Calculated properties

monoclinic Na2HoPuTe4 in P2/m, no. 10 was studied in r2SCAN+rVV10, where its conduction-band effective mass along b equals 5.1 m₀, its effective mass of electrons at an angle of 7° to the crystallographic a axis equals 13 m₀ and its electron effective mass in a direction tilted 7 degrees from the perpendicular to the ab plane equals 19 m₀.
Within r2SCAN+U, triclinic CuNi9O10 in P-1, no. 2 is found to have an effective electron mass along a direction 28° from [010] of 4.0 m₀, an electron effective mass in a direction tilted 28 degrees from the perpendicular to the ab plane of 7.3 m₀ and a me* (17° from a*) of 13 m₀.
Within r2SCAN+rVV10, monoclinic Cs6HCl2F3 in C2/m, no. 12 is found to have a conduction-band effective mass along b of 0.62 m₀, an electron effective mass in a direction tilted 10 degrees from the c axis of 0.72 m₀ and a me* (10° from a*) of 0.82 m₀.
Within r2SCAN meta-GGA, orthorhombic Y2Cr3O12 (yttrium chromate(VI)) in Fddd, no. 70 is found to have an a-axis electron effective mass of 1.3 m₀, a conduction-band effective mass along b of 1.4 m₀ and an electron effective mass along the c axis of 1.6 m₀.
Within r2SCAN+rVV10, C15H26O3S in P1 is found to have an effective electron mass along a direction 5° from [010] of 1.4 m₀ and a me* (6° from a*) of 21 m₀.
Within r2SCAN+rVV10, monoclinic KLiCuBr3 in C2/m, no. 12 is found to have an electron effective mass in a direction tilted 6 degrees from the c axis of 0.34 m₀, a me* (6° from a*) of 0.41 m₀ and a conduction-band effective mass along b of 0.42 m₀.
Rb3Sc(PO4)2 in P-3m1 was studied in r2SCAN meta-GGA, where its conduction-band effective mass parallel to the ab plane equals 1.3 m₀ and its electron effective mass along the c axis equals 13 m₀.
Within r2SCAN+U+rVV10, rhombohedral Cs3Cr2I9 in R-3c, no. 167 is found to have a conduction-band effective mass parallel to the ab plane of 11 m₀ and an electron effective mass along the c axis of 7.5 m₀.
Within r2SCAN+rVV10, triclinic CuGaI2Br2 in P1, no. 1 is found to have an electron effective mass me* at 12° to [110] of 0.47 m₀, an electron effective mass me* at 8° to [1−10] of 0.53 m₀ and an electron effective mass in a direction tilted 9 degrees from the perpendicular to the ab plane of 0.75 m₀.
CeTa3O9 in C2/m was studied in r2SCAN+U, where its conduction-band effective mass along b equals 0.45 m₀, its a-axis electron effective mass equals 0.79 m₀ and its effective electron mass along c* equals 10 m₀.
SrUO4 in R-3m was studied in r2SCAN meta-GGA, where its conduction-band effective mass parallel to the ab plane equals 2.7 m₀.
monoclinic Cs3Mn2O4 in P2_1/c, no. 14 was studied in r2SCAN+U, where its conduction-band effective mass along b equals 42 m₀.
Within r2SCAN+U, trigonal CsU(AsO4)2 in P-3m1, no. 164 is found to have a conduction-band effective mass parallel to the ab plane of 2.0 m₀.
C12H11BrN2O2 in P-1 was studied in r2SCAN+rVV10, where its electron effective mass me* at 11° to [01−1] equals 1.9 m₀, its me* (18° from a*) equals 3.8 m₀ and its effective electron mass along a direction 27° from [010] equals 9.5 m₀.
Within r2SCAN meta-GGA, triclinic RhSi3As2 in P1, no. 1 is found to have an electron effective mass me* at 25° to [110] of 0.19 m₀, an electron effective mass me* at 5° to [011] of 0.34 m₀ and an effective mass of electrons at an angle of 23° to the crystallographic a axis of 0.50 m₀.
KCuPaTe3 in Cmcm was studied in r2SCAN+rVV10, where its a-axis electron effective mass equals 4.3 m₀, its conduction-band effective mass along b equals 5.9 m₀ and its electron effective mass along the c axis equals 9.4 m₀.
Within r2SCAN+rVV10, orthorhombic Bi2O3 (bismuth trioxide) in Pbcn, no. 60 is found to have an electron effective mass along the c axis of 0.59 m₀, a conduction-band effective mass along b of 0.91 m₀ and an a-axis electron effective mass of 1.9 m₀.
Within r2SCAN meta-GGA, Na3Y(PO4)2 in C2/m is found to have an electron effective mass me* at 9° to [10−1] of 0.49 m₀, an electron effective mass me* at 4° to [101] of 0.53 m₀ and a conduction-band effective mass along b of 0.55 m₀.
Within r2SCAN+rVV10, triclinic C12H14ClNO2S in P-1, no. 2 is found to have an electron effective mass me* at 5° to [110] of 2.7 m₀, an electron effective mass me* at 16° to [1−10] of 12 m₀ and an electron effective mass in a direction tilted 5 degrees from the perpendicular to the ab plane of 36 m₀.
monoclinic TlZn(SO4)Cl in P2_1/c, no. 14 was studied in r2SCAN meta-GGA, where its effective mass of electrons at an angle of 3° to the crystallographic a axis equals 0.61 m₀, its electron effective mass in a direction tilted 3 degrees from the perpendicular to the ab plane equals 0.87 m₀ and its conduction-band effective mass along b equals 1.8 m₀.
trigonal RbAg2SbS4 in P3_221, no. 154 was studied in r2SCAN+rVV10, where its conduction-band effective mass parallel to the ab plane equals 0.24 m₀ and its electron effective mass along the c axis equals 0.25 m₀.
monoclinic Hg3PI3 in Pm, no. 6 was studied in r2SCAN+rVV10, where its conduction-band effective mass along b equals 0.087 m₀, its electron effective mass in a direction tilted 9 degrees from the c axis equals 0.18 m₀ and its me* (9° from a*) equals 0.37 m₀.
tetragonal ScMnAsO in P4/nmm, no. 129 was studied in r2SCAN meta-GGA, where its conduction-band effective mass parallel to the ab plane equals 2.8 m₀ and its electron effective mass along the c axis equals 1.9 m₀.
trigonal GeS (germanium(II) sulfide) in P3m1, no. 156 was studied in r2SCAN+rVV10, where its conduction-band effective mass parallel to the ab plane equals 0.37 m₀ and its electron effective mass along the c axis equals 0.58 m₀.
Within r2SCAN+U, monoclinic SrMnTaO5 in C2/c, no. 15 is found to have a conduction-band effective mass along b of 2.9 m₀, a me* (8° from a*) of 7.8 m₀ and an electron effective mass in a direction tilted 8 degrees from the c axis of 16 m₀.
rhombohedral Tm2H4S in R-3m, no. 166 was studied in r2SCAN meta-GGA, where its conduction-band effective mass parallel to the ab plane equals 0.62 m₀ and its electron effective mass along the c axis equals 0.39 m₀.
monoclinic TeSe2 in P2_1, no. 4 was studied in r2SCAN+rVV10, where its conduction-band effective mass along b equals 0.37 m₀, its effective mass of electrons at an angle of 8° to the crystallographic a axis equals 0.50 m₀ and its electron effective mass in a direction tilted 8 degrees from the perpendicular to the ab plane equals 0.68 m₀.
tetragonal ZnBeTe2 in P-4m2, no. 115 was studied in r2SCAN+rVV10, where its conduction-band effective mass parallel to the ab plane equals 0.41 m₀ and its electron effective mass along the c axis equals 0.23 m₀.
C6H17NO2P2 in P-1 was studied in r2SCAN+rVV10, where its effective electron mass along a* equals 0.86 m₀, its electron effective mass me* at 12° to [011] equals 1.2 m₀ and its electron effective mass me* at 3° to [01−1] equals 2.2 m₀.
Within r2SCAN+rVV10, triclinic Eu(H2PO4)2·H2O in P-1, no. 2 is found to have an effective mass of electrons at an angle of 8° to the crystallographic a axis of 0.53 m₀, an effective electron mass at 11° to the b* axis of 0.55 m₀ and an electron effective mass in a direction tilted 8 degrees from the perpendicular to the ab plane of 0.61 m₀.
Within r2SCAN+U, K2NaMnO4 in Fddd is found to have a conduction-band effective mass along b of 16 m₀, an a-axis electron effective mass of 16 m₀ and an electron effective mass along the c axis of 21 m₀.
Within r2SCAN meta-GGA, orthorhombic BaY2O4 (barium yttrium oxide) in Pnma, no. 62 is found to have a conduction-band effective mass along b of 0.40 m₀, an electron effective mass along the c axis of 0.92 m₀ and an a-axis electron effective mass of 1.2 m₀.